First-principles data

At the r²SCAN+rVV10 level, the (101) facet of Rb6AlSb3 [No. 11] shows a surface energy of 0.29 J/m².

According to hybrid DFT (HSE06), K3Y2AcO6 [C2/m] has a calculated band gap of 4.98 eV.